Computed values

PET-MAD-S 1.6+D3(BJ) (machine-learned potential) predicts that BiSbTe$_3$ (R3m, #160) has a unit-cell volume (hexagonal axes) of 508.8 Å³ and a number of formula units Z of 3.
r²SCAN predicts that RbNaCdO2 (I-4m2) has a unit-cell volume (10 atoms) of 185.8 Å³ and a volume per atom of 18.58 Å³.
HSE06 gives ordered Nb$_3$Al$_{0.5}$Ga$_{0.5}$ (Pm$\bar{3}$, #200) a unit-cell volume of 136.2 Å³ and a number of atoms in the cell of 8.
r²SCAN gives CaCu$_3$P$_2$ (C2/m, #12) a unit-cell volume of 360.0 Å³ and a number of atoms in the cell of 24.